PBEsol run on rhombohedral YOH in R3̄m (remark: without LO-TO splitting) finished: maximum zone-center phonon frequency (no LO-TO splitting) = 1106 cm-1
r2SCAN run on cubic GaMnNi₂ in Fm3̄m, (111) slab, terminated by half a layer of Mn, with Ni beneath finished: E_surf = 2.06 J m-2
r²SCAN + spin-orbit coupling run on orthorhombic MgSrBaP₂ in Cmc2₁, n-type carriers finished: Seebeck coefficient at 300 K and a carrier concentration of 1e+18 cm⁻³ = -436 μV K⁻¹, Seebeck coefficient at 300 K and a carrier concentration of 1e+19 cm⁻³ = -244 μV K⁻¹, Seebeck coefficient at 300 K and a carrier concentration of 1e+20 cm⁻³ = -98 μV K⁻¹, Seebeck coefficient at 300 K and a carrier concentration of 1e+21 cm⁻³ = -44 μV K⁻¹
r2SCAN run on hexagonal GaNi₂Ba in P6₃/mmc finished: 5p-projected electron count per Ba site in the occupied bands = 6.0, occupied Ba 5p band center relative to the Fermi level = -13.93 eV, 3d-projected electron count per Ni site in the occupied bands = 9.0, occupied Ni 3d band center relative to the Fermi level = -1.74 eV, 4s-projected electron count per Ga site in the occupied bands = 1.4, occupied Ga 4s band center relative to the Fermi level = -6.93 eV
HSE06 run on trigonal NbLiO₃, Ru_Nb (remark: further charges may be stable) finished: free-to-bound emission linewidth at 300 K (hole capture in charge state -1) = 0.66 eV
HSE06 run on orthorhombic InCuSTe in I2₁2₁2₁ finished: calculated band gap Eg = 0.79 eV
r²SCAN+rVV10 run on MgZnSe2 in P-4m2, at 600 K finished: a-axis phonon thermal conductivity κph = 6.8 W/(m·K), phonon thermal conductivity along b = 6.8 W/(m·K), lattice part of the thermal conductivity along c = 6.1 W/(m·K)
HSE06+D3(BJ) run on trigonal TiHf₂O₆ in P3̄m1 finished: volume per atom = 12.8 A^3/atom
r²SCAN+rVV10 run on orthorhombic MgY₄S₂ in Cmcm finished: calculated band gap Eg = 0.00 eV
MACE-MPA-0 (machine-learned potential) run on monoclinic SnCdPbMgTe₄ in P2/m finished: lowest ω_opt(Γ) (< 0 if imaginary) = 30.86 cm-1
a photodiode's simulation (drift-diffusion, with HSE06's gap and AMSET on r²SCAN's bands) run on monoclinic NaSbP₂Se₆ in P2₁ finished: photodiode 3 dB bandwidth = 0.21 GHz, product of 3 dB bandwidth and QE = 0.21 GHz, photocurrent density at saturation = 23.4 A/cm², quantum efficiency at a wavelength of 355 nm = 100 %
the study of a defect (r²SCAN+rVV10, along one configuration coordinate) run on realgar (As4S4) in P21/c, In on As's site finished: FWHM of the defect emission band at 300 K = 0.31 eV, defect electron-phonon coupling strength (Huang-Rhys S) = 24.7
r2SCAN run on orthorhombic LiN in Immm finished: a-axis plasma energy = 5.9 eV, plasma frequency along the b axis = 2.1 eV, plasma frequency ωp along c = 2.2 eV
r2SCAN run on tetragonal PaSrLi₂F₈ in I4̄ finished: saturation magnetization = 0.073 T
HSE06 run on wurtzite AlN in P6₃mc, Y_Al-Nᵢ associate finished: defect magnetic moment μ in the q = +3 state = 0 μB, defect magnetic moment μ in the q = +2 state = 1 μB, defect magnetic moment μ in the q = +1 state = 2 μB, defect magnetic moment μ in the q = 0 state = 1 μB, defect magnetic moment μ in the q = -1 state = 0 μB, defect magnetic moment μ in the q = -3 state = 0 μB
HSE06 run on SrCuO2 in Cmcm finished: total magnetic moment per atom = 0.25 Bohr magnetons per atom